First-principles data

With r²SCAN, we obtain for ordered ScAs₀.₅Sb₀.₅ (R-3m) a crystal density of 5.184 g/cm^3, a mean distance to the closest neighbouring atom of 2.804 Å, a lattice parameter a of 3.997 Å, a lattice parameter c of 19.91 Å and an average distance from the Sc site to its 6 nearest neighbors of 2.844 Å.
With HSE06, we obtain for Ag₂SiSTe₂ (Cmc2₁) a crystal density of 5.423 g/cm^3, a mean distance to the closest neighbouring atom of 2.427 Å, a lattice parameter a of 13.24 Å, a lattice parameter b of 7.422 Å, a lattice parameter c of 6.621 Å and a mean separation ⟨d⟩ between silicon and its 4 closest neighbors of 2.356 Å.
Calculations on HfSnO₄ (Cmmm) with r²SCAN yield a crystal density of 8.14 g/cm^3 and a formation energy ΔE_cp relative to the most competing phases of 26 meV atom⁻¹.
With r2SCAN+rVV10, we obtain for AuSn₂SiAs₃ (Pc) a crystal density of 6.82 g/cm^3, a formation energy ΔE_cp relative to the most competing phases of 73 meV atom⁻¹, an atomisation energy per atom of 3.58 eV/atom and a total DOS at the Fermi energy of 0.26 per eV per atom.
Calculations on Pt₃Bi₂S₂ (I2₁3) with HSEsol yield a crystal density of 12.07 g/cm^3 and a formation energy ΔE_cp relative to the most competing phases of 79 meV atom⁻¹.
Calculations on Co₃Ir₅ (C2/c) with r²SCAN yield a crystal density of 17.97 g/cm^3, an atomisation energy per atom of 6.18 eV/atom and a total DOS at the Fermi energy of 0.89 per eV per atom.
Calculations on a-Ta₂O₅-BaO-La₂O₃-SiO₂ (molar ratio 46.2:30.8:7.7:15.4) with r2SCAN+rVV10 (remark: a learned potential made the glass) yield a volumetric mass density of 6.82 g/cm^3.
With r²SCAN, we obtain for Cd₂In₃Sn₃O₁₂ (R3) (without spin polarization) a crystal density of 7.10 g/cm^3 and an atomisation energy per atom of 4.34 eV/atom.
With r²SCAN, we obtain for Cr₃Mn (Immm) (remark: elastically unstable) a crystal density of 6.43 g/cm^3.
With r²SCAN, we obtain for Cs₆B₂AsP₃ (P1) a crystal density of 3.603 g/cm^3, a mean distance to the closest neighbouring atom of 2.627 Å, a lattice parameter a of 6.963 Å, a lattice parameter b of 6.971 Å, a lattice parameter c of 9.974 Å and an average distance from the Cs site to its 9 nearest neighbors of 3.783 Å.
Calculations on a-Si₀.₆Ca₀.₃₃Al₀.₀₇O₁.₄₅N₀.₁₃ with r2SCAN+rVV10 (remark: a learned potential made the glass) yield a mass per unit volume of 2.683 g/cm^3, a modulus of elasticity of 71.956 GPa, a ⟨CN_cation⟩ of 4.657, an average bond length of 1.968 Å and a formation energy of -2.984 eV/atom.
Calculations on amorphous Mo55Ni17Ti17Co11 with r²SCAN (remark: a learned potential made the glass; some cells are partly ordered) yield a volumetric mass density of 8.84 g/cm^3.
Calculations on MgGa₂GeO₆ (P2₁/c) with r²SCAN yield a crystal density of 5.18 g/cm^3, a formation energy ΔE_cp relative to the most competing phases of 9 meV atom⁻¹ and an atomisation energy per atom of 5.04 eV/atom.
Calculations on LiLaCo₂O₅ (P2₁/m) with r²SCAN yield a crystal density of 5.99 g/cm^3, a formation energy ΔE_cp relative to the most competing phases of 37 meV atom⁻¹ and an atomisation energy per atom of 5.40 eV/atom.
Calculations on Pb₂Se₃ (C2/m) with r2SCAN+rVV10 yield a crystal density of 7.30 g/cm^3, an atomisation energy per atom of 3.28 eV/atom and a total DOS at the Fermi energy of 0.061 per eV per atom.
Calculations on Si₂OS₃ (P-31m) with r2SCAN+rVV10 yield a crystal density of 2.22 g/cm^3, a formation energy ΔE_cp relative to the most competing phases of 47 meV atom⁻¹ and an atomisation energy per atom of 4.90 eV/atom.
With r²SCAN, we obtain for Ge3C (P3m1) a crystal density of 5.117 g/cm^3, a mean distance to the closest neighbouring atom of 2.167 Å, a lattice parameter a of 3.779 Å, a lattice parameter c of 12.06 Å and an average distance from the C site to its 4 nearest neighbors of 2.158 Å.
As measured, YSb (Fm-3m) has a density of 5.97 g/cm³ (298 K). Calculations on yttrium monoantimonide (YSb) (P4/mmm) with PBEsol yield a crystal density of 6.655 g/cm^3, a lattice parameter a of 3.730 Å, a lattice parameter c of 3.778 Å and an average distance from the Y site to its 12 nearest neighbors of 3.406 Å.
Calculations on Ag₂CdSiTe₂S₂ (C2) with r2SCAN+rVV10 yield a crystal density of 5.42 g/cm^3, a formation energy ΔE_cp relative to the most competing phases of 93 meV atom⁻¹ and an atomisation energy per atom of 3.31 eV/atom.
With r2SCAN+rVV10, we obtain for a-Nb₂O₅-TiO₂-Ta₂O₅-BaO (molar ratio 45.4:36.9:8.5:9.2) (remark: a learned potential made the glass) a mass per unit volume of 4.623 g/cm^3, a modulus of elasticity of 72.070 GPa, a ⟨CN_cation⟩ of 5.667, an average bond length of 2.021 Å and a formation energy of -2.999 eV/atom.
Calculations on Zr₄N₅ (C2/m) with r²SCAN yield a crystal density of 5.63 g/cm^3, a formation energy ΔE_cp relative to the most competing phases of 146 meV atom⁻¹, an atomisation energy per atom of 6.89 eV/atom and a total DOS at the Fermi energy of 0.12 per eV per atom.
Measurements on HfSiTe (P4/nmm) find a density of 8.47 g/cm³ (calculated from lattice parameters). With r2SCAN+D4, we obtain for hafnium silicon telluride (HfSiTe) (I4/mmm) a crystal density of 8.10 g/cm^3, a formation energy ΔE_cp relative to the most competing phases of 70 meV atom⁻¹ and a total DOS at the Fermi energy of 0.11 per eV per atom.
With r2SCAN+U, we obtain for MgV₄O₁₀ (P-1) a crystal density of 3.40 g/cm^3 and a formation energy ΔE_cp relative to the most competing phases of 49 meV atom⁻¹.
With r2SCAN+rVV10, we obtain for AlVSeS₃ (P-1) a crystal density of 3.20 g/cm^3, a formation energy ΔE_cp relative to the most competing phases of 120 meV atom⁻¹ and an atomisation energy per atom of 4.36 eV/atom.
Calculations on Mn₂Co₄Ga (R-3m) with r²SCAN yield a crystal density of 8.56 g/cm^3, a formation energy ΔE_cp relative to the most competing phases of 30 meV atom⁻¹, an atomisation energy per atom of 4.19 eV/atom and a total DOS at the Fermi energy of 0.57 per eV per atom.
Calculations on Sr₄LaTi₅O₁₅ (C2/m) with r2SCAN+rVV10 yield a crystal density of 5.41 g/cm^3, a formation energy ΔE_cp relative to the most competing phases of 2 meV atom⁻¹, an atomisation energy per atom of 6.73 eV/atom and a total DOS at the Fermi energy of 0.21 per eV per atom.
With HSE06, we obtain for Ca₂AgGaSe₄ (I-42m) a crystal density of 3.930 g/cm^3, a mean distance to the closest neighbouring atom of 2.568 Å, a lattice parameter a of 6.317 Å, a lattice parameter c of 12.15 Å and a mean separation ⟨d⟩ between calcium and its 4 closest neighbors of 2.822 Å.
With r2SCAN+rVV10, we obtain for Sr₃Nd₄O₉ (Cc) a crystal density of 6.68 g/cm^3 and a formation energy ΔE_cp relative to the most competing phases of 26 meV atom⁻¹.
With r²SCAN, we obtain for Lu₁₅Bi₁₆TaO₄₈ (R3) a crystal density of 9.47 g/cm^3, a formation energy ΔE_cp relative to the most competing phases of 88 meV atom⁻¹, an atomisation energy per atom of 5.55 eV/atom and a total DOS at the Fermi energy of 0.16 per eV per atom.
With r²SCAN, we obtain for NbFe₆Ge₆ (P6/mmm) a crystal density of 8.11 g/cm^3, a formation energy ΔE_cp relative to the most competing phases of 11 meV atom⁻¹, an atomisation energy per atom of 4.55 eV/atom and a total DOS at the Fermi energy of 0.49 per eV per atom.
Calculations on HfTaN₃ (Cmcm) with r²SCAN yield a crystal density of 12.10 g/cm^3, a formation energy ΔE_cp relative to the most competing phases of 30 meV atom⁻¹, an atomisation energy per atom of 7.26 eV/atom and a total DOS at the Fermi energy of 0.03 per eV per atom.
Calculations on Mg₅Ga₂O₈ (P-3m1) (without spin polarization) with r²SCAN yield a crystal density of 4.42 g/cm^3 and an atomisation energy per atom of 5.12 eV/atom.